{"formula": "Ru₂Tb₃Ge₃", "sg": "Cmcm", "xc": "r²SCAN", "Ge 4p electron count per atom (filled states)": 2.9, "DOS-weighted average of E − EF over occupied Ge 4p states [eV]": -2.88}
{"formula": "CrZnAc₂O₆", "sg": "P4/mmm", "xc": "r2SCAN+U", "Ac 5f electron count per atom (filled states)": 0.4, "mean energy of the filled actinium 5f states measured from the valence band edge [eV]": -3.19, "O 2p electron count per atom (filled states)": 4.9, "mean energy of the filled oxygen 2p states measured from the valence band edge [eV]": -3.07}
{"formula": "Cu₂Te₂Se", "sg": "P-1", "xc": "r²SCAN", "Cu 3d electron count per atom (filled states)": 9.7, "DOS-weighted average of E − EF over occupied Cu 3d states [eV]": -2.56, "Te 5s electron count per atom (filled states)": 1.9, "DOS-weighted average of E − EF over occupied Te 5s states [eV]": -11.68, "Te 5p electron count per atom (filled states)": 4.2, "DOS-weighted average of E − EF over occupied Te 5p states [eV]": -3.43}
{"formula": "NaTlSrI4", "sg": "Imma", "xc": "r2SCAN+rVV10", "Tl 6s electron count per atom (filled states)": 2.0, "mean energy of the filled thallium 6s states measured from the valence band edge [eV]": -3.93, "Tl 6p electron count per atom (filled states)": 1.0, "I 5p electron count per atom (filled states)": 5.6, "mean energy of the filled iodine 5p states measured from the valence band edge [eV]": -1.62}
{"formula": "AgRuY₂", "sg": "P4/mmm", "xc": "r²SCAN", "Y 4d electron count per atom (filled states)": 2.1, "DOS-weighted average of E − EF over occupied Y 4d states [eV]": -2.06, "Ru 4d electron count per atom (filled states)": 7.5, "DOS-weighted average of E − EF over occupied Ru 4d states [eV]": -1.95, "Ag 4d electron count per atom (filled states)": 9.8, "DOS-weighted average of E − EF over occupied Ag 4d states [eV]": -5.30}
{"formula": "PtCsIO₆", "sg": "P312", "xc": "r²SCAN", "Cs 5p electron count per atom (filled states)": 6.0, "mean energy of the filled cesium 5p states measured from the valence band edge [eV]": -6.29, "Pt 5d electron count per atom (filled states)": 7.6, "mean energy of the filled platinum 5d states measured from the valence band edge [eV]": -3.40, "I 5p electron count per atom (filled states)": 1.5, "mean energy of the filled iodine 5p states measured from the valence band edge [eV]": -6.67}
{"formula": "CaGa2VO6", "sg": "C2/c", "xc": "r2SCAN+U", "O 2p electron count per atom (filled states)": 5.0, "mean energy of the filled oxygen 2p states measured from the valence band edge [eV]": -3.89}
{"formula": "Nb₂Ti₂La₂Ba₃O₁₅", "sg": "P-3m1", "xc": "r²SCAN", "Ti 3d electron count per atom (filled states)": 2.0, "mean energy of the filled titanium 3d states measured from the valence band edge [eV]": -2.99, "Nb 4d electron count per atom (filled states)": 2.6, "mean energy of the filled niobium 4d states measured from the valence band edge [eV]": -3.48, "O 2p electron count per atom (filled states)": 5.0, "mean energy of the filled oxygen 2p states measured from the valence band edge [eV]": -1.99}
{"formula": "Zr₃AsTe₃", "sg": "P2₁/m", "xc": "r2SCAN+rVV10", "Te 5s electron count per atom (filled states)": 1.8, "DOS-weighted average of E − EF over occupied Te 5s states [eV]": -11.70, "Te 5p electron count per atom (filled states)": 4.4, "DOS-weighted average of E − EF over occupied Te 5p states [eV]": -3.33}
{"formula": "Bi₂Sn₂Hg", "sg": "P4/mbm", "xc": "r2SCAN+rVV10", "Bi 6s electron count per atom (filled states)": 1.8, "DOS-weighted average of E − EF over occupied Bi 6s states [eV]": -10.75, "Bi 6p electron count per atom (filled states)": 3.1, "DOS-weighted average of E − EF over occupied Bi 6p states [eV]": -2.75}
{"formula": "LiKSiP₂", "sg": "C2/m", "xc": "r²SCAN", "K 3p electron count per atom (filled states)": 6.0, "mean energy of the filled potassium 3p states measured from the valence band edge [eV]": -15.03, "Si 3p electron count per atom (filled states)": 2.4, "P 3p electron count per atom (filled states)": 4.2, "mean energy of the filled phosphorus 3p states measured from the valence band edge [eV]": -2.80}
{"formula": "IrSnBiO₆", "sg": "P-31c", "xc": "r²SCAN", "Sn 5p electron count per atom (filled states)": 0.8, "DOS-weighted average of E − EF over occupied Sn 5p states [eV]": -5.26, "Ir 5d electron count per atom (filled states)": 6.4, "DOS-weighted average of E − EF over occupied Ir 5d states [eV]": -4.32, "O 2p electron count per atom (filled states)": 4.9, "DOS-weighted average of E − EF over occupied O 2p states [eV]": -4.00}
{"formula": "Na₆H₅F", "sg": "C2/m", "xc": "r²SCAN", "H 1s electron count per atom (filled states)": 1.6, "mean energy of the filled hydrogen 1s states measured from the valence band edge [eV]": -0.81, "F 2p electron count per atom (filled states)": 5.8, "mean energy of the filled fluorine 2p states measured from the valence band edge [eV]": -3.84}
{"formula": "MoW₂", "sg": "C2/m", "xc": "r²SCAN", "W 5d electron count per atom (filled states)": 4.9, "DOS-weighted average of E − EF over occupied W 5d states [eV]": -3.20, "Mo 4d electron count per atom (filled states)": 5.2, "DOS-weighted average of E − EF over occupied Mo 4d states [eV]": -3.10}
{"formula": "Tl2GaF5", "sg": "Cmcm", "xc": "r²SCAN", "Tl 6s electron count per atom (filled states)": 1.9, "mean energy of the filled thallium 6s states measured from the valence band edge [eV]": -1.76, "Tl 6p electron count per atom (filled states)": 0.4, "mean energy of the filled thallium 6p states measured from the valence band edge [eV]": -2.75, "Ga 4s electron count per atom (filled states)": 0.4, "mean energy of the filled gallium 4s states measured from the valence band edge [eV]": -6.08}
{"formula": "PtMgLa", "sg": "P-62m", "xc": "r²SCAN", "La 5d electron count per atom (filled states)": 2.4, "DOS-weighted average of E − EF over occupied La 5d states [eV]": -2.38, "La 4f electron count per atom (filled states)": 0.2, "DOS-weighted average of E − EF over occupied La 4f states [eV]": -2.15, "Pt 5d electron count per atom (filled states)": 9.1, "DOS-weighted average of E − EF over occupied Pt 5d states [eV]": -3.42}
{"formula": "Ga₂InSc", "sg": "P4/mmm", "xc": "r²SCAN", "Ga 4s electron count per atom (filled states)": 1.2, "DOS-weighted average of E − EF over occupied Ga 4s states [eV]": -6.21, "Ga 4p electron count per atom (filled states)": 2.1, "DOS-weighted average of E − EF over occupied Ga 4p states [eV]": -3.54}
{"formula": "CoMgF₅", "sg": "Immm", "xc": "r2SCAN+U", "Co 3d electron count per atom (filled states)": 6.6, "mean energy of the filled cobalt 3d states measured from the valence band edge [eV]": -4.13, "F 2p electron count per atom (filled states)": 5.7, "mean energy of the filled fluorine 2p states measured from the valence band edge [eV]": -2.14}
{"formula": "Ca5LaAg6", "sg": "Cmmm", "xc": "r²SCAN", "La 5d electron count per atom (filled states)": 2.9, "DOS-weighted average of E − EF over occupied La 5d states [eV]": -1.60, "La 4f electron count per atom (filled states)": 0.1, "DOS-weighted average of E − EF over occupied La 4f states [eV]": -1.99, "Ag 4d electron count per atom (filled states)": 9.9, "DOS-weighted average of E − EF over occupied Ag 4d states [eV]": -5.02}
{"formula": "Bi₂CuY", "sg": "P4/nmm", "xc": "r2SCAN+rVV10", "Y 4d electron count per atom (filled states)": 2.2, "DOS-weighted average of E − EF over occupied Y 4d states [eV]": -2.69, "Cu 3d electron count per atom (filled states)": 9.8, "DOS-weighted average of E − EF over occupied Cu 3d states [eV]": -3.36, "Bi 6s electron count per atom (filled states)": 1.7, "DOS-weighted average of E − EF over occupied Bi 6s states [eV]": -11.36}
{"formula": "β-Ba₃YB₃O₉", "xc": "r²SCAN", "Ba 5p electron count per atom (filled states)": 5.9, "mean energy of the filled barium 5p states measured from the valence band edge [eV]": -10.56, "Y 4d electron count per atom (filled states)": 1.2, "mean energy of the filled yttrium 4d states measured from the valence band edge [eV]": -3.19, "B 2p electron count per atom (filled states)": 1.1, "mean energy of the filled boron 2p states measured from the valence band edge [eV]": -3.93}
{"formula": "GaFe₁₄Mo", "sg": "Cmmm", "xc": "r²SCAN", "Mo 4d electron count per atom (filled states)": 5.4, "DOS-weighted average of E − EF over occupied Mo 4d states [eV]": -3.19, "Fe 3d electron count per atom (filled states)": 6.8, "DOS-weighted average of E − EF over occupied Fe 3d states [eV]": -2.45, "Ga 4s electron count per atom (filled states)": 1.2, "DOS-weighted average of E − EF over occupied Ga 4s states [eV]": -7.89}
{"formula": "IrRh₂Hf", "sg": "P4/mmm", "xc": "r²SCAN", "Hf 5d electron count per atom (filled states)": 2.9, "DOS-weighted average of E − EF over occupied Hf 5d states [eV]": -3.02, "Rh 4d electron count per atom (filled states)": 8.2, "DOS-weighted average of E − EF over occupied Rh 4d states [eV]": -2.69, "Ir 5d electron count per atom (filled states)": 7.9, "DOS-weighted average of E − EF over occupied Ir 5d states [eV]": -2.87}
{"formula": "KNb₃O₁₂Te₂", "sg": "Pbcm", "xc": "r²SCAN", "K 3p electron count per atom (filled states)": 6.0, "mean energy of the filled potassium 3p states measured from the valence band edge [eV]": -11.47, "Nb 4d electron count per atom (filled states)": 2.5, "mean energy of the filled niobium 4d states measured from the valence band edge [eV]": -3.53, "Te 5s electron count per atom (filled states)": 1.3, "mean energy of the filled tellurium 5s states measured from the valence band edge [eV]": -7.67}
{"formula": "AgAuZn14", "sg": "Amm2", "xc": "r²SCAN", "Ag 4d electron count per atom (filled states)": 9.9, "DOS-weighted average of E − EF over occupied Ag 4d states [eV]": -5.73, "Au 5d electron count per atom (filled states)": 9.8, "DOS-weighted average of E − EF over occupied Au 5d states [eV]": -5.52, "Zn 3d electron count per atom (filled states)": 10, "DOS-weighted average of E − EF over occupied Zn 3d states [eV]": -8.10}
{"formula": "Mn₅MoNb₄", "sg": "P4/mmm", "xc": "r²SCAN", "Nb 4d electron count per atom (filled states)": 4.3, "DOS-weighted average of E − EF over occupied Nb 4d states [eV]": -2.68, "Mo 4d electron count per atom (filled states)": 5.3, "DOS-weighted average of E − EF over occupied Mo 4d states [eV]": -2.63, "Mn 3d electron count per atom (filled states)": 5.8, "DOS-weighted average of E − EF over occupied Mn 3d states [eV]": -2.13}
{"formula": "C₁₄H₁₄ClNO₆", "sg": "P-1", "xc": "r2SCAN+rVV10", "C 2p electron count per atom (filled states)": 2.6, "mean energy of the filled carbon 2p states measured from the valence band edge [eV]": -5.53, "H 1s electron count per atom (filled states)": 0.6, "mean energy of the filled hydrogen 1s states measured from the valence band edge [eV]": -6.00, "O 2p electron count per atom (filled states)": 4.4, "mean energy of the filled oxygen 2p states measured from the valence band edge [eV]": -4.42}
{"formula": "Cr₄MnCoS₈", "sg": "F-43m", "xc": "r²SCAN", "Co 3d electron count per atom (filled states)": 7.4, "mean energy of the filled cobalt 3d states measured from the valence band edge [eV]": -2.39, "Mn 3d electron count per atom (filled states)": 5.3, "mean energy of the filled manganese 3d states measured from the valence band edge [eV]": -3.00, "Cr 3d electron count per atom (filled states)": 4.7, "mean energy of the filled chromium 3d states measured from the valence band edge [eV]": -2.23}
{"formula": "Rh₃GdSi₂", "sg": "P6/mmm", "xc": "r²SCAN", "Gd 5d electron count per atom (filled states)": 2.0, "DOS-weighted average of E − EF over occupied Gd 5d states [eV]": -2.96, "Gd 4f electron count per atom (filled states)": 7.1, "DOS-weighted average of E − EF over occupied Gd 4f states [eV]": -5.56, "Rh 4d electron count per atom (filled states)": 8.4, "DOS-weighted average of E − EF over occupied Rh 4d states [eV]": -3.20}
{"formula": "quaternary Heusler MnFeCoGa", "sg": "F-43m", "xc": "r²SCAN", "Mn 3d electron count per atom (filled states)": 5.7, "DOS-weighted average of E − EF over occupied Mn 3d states [eV]": -2.61, "Fe 3d electron count per atom (filled states)": 6.8, "DOS-weighted average of E − EF over occupied Fe 3d states [eV]": -2.65, "Co 3d electron count per atom (filled states)": 7.9, "DOS-weighted average of E − EF over occupied Co 3d states [eV]": -2.10}
{"formula": "Sr2MgRhO6", "sg": "I4/m", "xc": "r²SCAN", "Rh 4d electron count per atom (filled states)": 6.4, "mean energy of the filled rhodium 4d states measured from the valence band edge [eV]": -4.92, "O 2p electron count per atom (filled states)": 5.1, "mean energy of the filled oxygen 2p states measured from the valence band edge [eV]": -2.11}
{"formula": "La8P3S5", "sg": "R-3m", "xc": "r2SCAN+rVV10", "La 5d electron count per atom (filled states)": 2.0, "La 4f electron count per atom (filled states)": 0.2, "DOS-weighted average of E − EF over occupied La 4f states [eV]": -2.50, "P 3p electron count per atom (filled states)": 3.7, "DOS-weighted average of E − EF over occupied P 3p states [eV]": -2.66, "S 3p electron count per atom (filled states)": 4.5}